{"formula": "NiCuBi", "sg": "P4/nmm", "xc": "DFT (r2SCAN)", "unit cell volume (Z = 2) [Å³]": 100.2}
{"formula": "Y2RhIr", "sg": "Fm-3m", "xc": "DFT (r2SCAN)", "unit cell volume [Å³]": 318.6, "number of formula units Z": 4}
{"formula": "MgCd3S2Se2", "sg": "P3m1", "xc": "DFT (r2SCAN)", "cell volume V (8 atoms) [Å³]": 211.2}
{"formula": "Fe3TeO6", "sg": "R-3", "xc": "DFT (PBEsol)", "remark": "not the ground state", "cell volume (hexagonal axes) [Å³]": 670.7, "number of atoms in the cell": 60, "volume per atom [Å³]": 11.18}
{"formula": "Zr7As4O8", "sg": "P-1", "xc": "DFT (PBE)", "cell volume (19 atoms) [Å³]": 322.0}
{"formula": "Ge2Y2Te5", "sg": "P-3m1", "xc": "DFT (LDA)", "conventional cell volume (Z = 1) [Å³]": 263.7, "volume per atom [Å³]": 29.30}
{"formula": "BaZnCd3", "sg": "I4mm", "xc": "PET-OMat-S (machine-learned potential)", "unit-cell volume [Å³]": 277.1, "number of atoms in the cell": 10, "volume per atom [Å³]": 27.71}
{"formula": "HfVNi4", "sg": "Pmmn", "xc": "DFT (PBEsol)", "cell volume V [Å³]": 149.1, "number of atoms in the cell": 12}
{"formula": "Ni2Ru", "sg": "Immm", "xc": "DFT (r2SCAN)", "unit cell volume [Å³]": 70.02, "number of atoms in the cell": 6}
{"formula": "MgMn3AsCl5", "sg": "P21/m", "xc": "r2SCAN+U+rVV10", "unit cell volume [Å³]": 437.4, "number of atoms in the cell": 20}
{"formula": "Cs2LiLaSb2", "sg": "Ibam", "xc": "DFT (r2SCAN)", "volume of the conventional unit cell (Z = 4) [Å³]": 1028}
{"formula": "CsW2P2", "sg": "I4/mmm", "xc": "MACE-MPA-0 (machine-learned potential)", "cell volume [Å³]": 223.8, "number of atoms in the cell": 10, "volume per atom [Å³]": 22.38}
{"formula": "InGa2N2As", "sg": "Imm2", "xc": "PET-MAD-S 1.6 (machine-learned potential)", "unit-cell volume [Å³]": 191.5, "number of formula units Z": 2}
{"formula": "KAgSe", "sg": "P4/nmm", "xc": "rev-vdW-DF2", "unit-cell volume (6 atoms) [Å³]": 154.2, "volume per atom [Å³]": 25.70}
{"formula": "Y(OH)F2·H2O", "sg": "Pnma", "xc": "r2SCAN+rVV10", "volume of the unit cell [Å³]": 285.8, "number of atoms in the cell": 32}
{"formula": "CsNaH2S2", "sg": "I4/m", "xc": "DFT (r2SCAN)", "volume of the unit cell [Å³]": 562.1, "number of formula units Z": 4, "volume per atom [Å³]": 23.42}
{"formula": "CuZnO2", "sg": "R3m", "xc": "MACE-MPA-0 (machine-learned potential)", "volume of the conventional unit cell (hexagonal axes) [Å³]": 289.8, "number of formula units Z": 6, "volume per atom [Å³]": 12.07}
{"formula": "ZrTi3N4", "sg": "Imma", "xc": "DFT (PBE)", "unit cell volume [Å³]": 332.4, "number of formula units Z": 4}
{"formula": "half-Heusler lithium zinc arsenide", "sg": "F-43m", "xc": "DFT (PBE)", "unit cell volume [Å³]": 216.0, "number of formula units Z": 4}
{"formula": "WSTe", "sg": "P-6m2", "xc": "MACE-MPA-0+D3(BJ) (machine-learned potential)", "volume of the conventional unit cell [Å³]": 126.2, "number of formula units Z": 2}
{"formula": "ordered Al0.5In0.5GaO3", "sg": "P-3m1", "xc": "SevenNet-l3i5 (machine-learned potential)", "cell volume (10 atoms) [Å³]": 110.0, "volume per atom [Å³]": 11.00}
{"formula": "Rb2DyYTe4", "sg": "P2/m", "xc": "r2SCAN+rVV10", "unit cell volume [Å³]": 293.4, "number of atoms in the cell": 8}
{"formula": "ordered LiMgIn0.5Ga0.5O3", "sg": "C2", "xc": "SevenNet-l3i5 (machine-learned potential)", "cell volume [Å³]": 237.0, "number of atoms in the cell": 24}
{"formula": "Sr2Pt12Ge7", "sg": "P-6", "xc": "DFT (r2SCAN)", "unit-cell volume [Å³]": 361.0, "number of formula units Z": 1}